Simulation summary

When CsTl₃(CO₃)Cl₂ (Pm) is calculated with r2SCAN+rVV10, the ΔHf is -1.41 eV atom⁻¹.